Computed values

TaNb11 (Immm) by r2SCAN => unit cell volume 432.7 Å³, number of formula units Z 2
Ag2SiO3 (P212121) by r2SCAN+rVV10 => unit cell volume (Z = 4) 317.0 Å³
Ta4RhCu (Cmmm) by WC => unit cell volume (Z = 2) 195.0 Å³
MnFeGa2 (Pmmm) by r2SCAN => unit cell volume 53.84 Å³, number of formula units Z 1, volume per atom 13.46 Å³
Sr3SnSe (Pm-3m) by vdW-DF2 => unit cell volume (5 atoms) 208.1 Å³, volume per atom 41.62 Å³
LuGe (P2_1/m) by r2SCAN => unit cell volume (4 atoms) 83.81 Å³
RhZn6 (Fm-3m) by r2SCAN => unit cell volume (28 atoms) 416.6 Å³, volume per atom 14.88 Å³
AuAlF4 (Cmmm) by r2SCAN+D3(BJ) => unit cell volume (Z = 2) 165.9 Å³
VNb3C2N2 (P3m1) by MACE-MPA-0 (machine-learned potential) => unit cell volume (8 atoms) 86.55 Å³, volume per atom 10.82 Å³
Hf7Nb2N9 (Fm-3m) by PBEsol => unit cell volume (216 atoms) 2421 Å³
Cu3WAs2 (P-4m2) by PET-OMat-S (machine-learned potential) => unit cell volume 90.06 Å³, number of atoms in the cell 6
ZnGeO3 (C2/m) by r2SCAN => unit cell volume (20 atoms) 209.3 Å³
Pb3ZnS4 (R-3m) by PBEsol => unit cell volume (hexagonal axes, 24 atoms) 551.3 Å³, volume per atom 22.97 Å³
Ga4AsBi3 (R3m) by PET-MAD-S 1.6 (machine-learned potential) => unit cell volume (hexagonal axes) 713.3 Å³, number of formula units Z 3
CoZrP2 (P4/nmm) by r2SCAN => unit cell volume (Z = 2) 114.1 Å³
Ba2SbCl (R-3m) by r2SCAN+rVV10 => unit cell volume (hexagonal axes, Z = 3) 467.3 Å³
CIn4Cl6O (R3m) by rVV10 => unit cell volume (hexagonal axes, 36 atoms) 1088 Å³, volume per atom 30.22 Å³
Mg2GeZnS4 (P4mm) by LDA (remark: doubtful: the cell isn't fully relaxed) => unit cell volume 137.3 Å³, number of atoms in the cell 8
LiAsF6 (Fm-3m) by r2SCAN+SOC => unit cell volume (Z = 4) 421.9 Å³
BiF3 (Imm2) by r2SCAN+rVV10 => unit cell volume (8 atoms) 112.0 Å³
Ti3Ir2NiZnAl2 (Amm2) by PBEsol => unit cell volume (Z = 2) 258.3 Å³
NaCuS (P4/nmm) by HSE06 => unit cell volume (6 atoms) 101.7 Å³
SrCrTiO6 (I4/mmm) by r2SCAN => unit cell volume 432.0 Å³, number of atoms in the cell 36
TaWSi4 (P-1) by r2SCAN => unit cell volume 83.63 Å³, number of atoms in the cell 6, volume per atom 13.94 Å³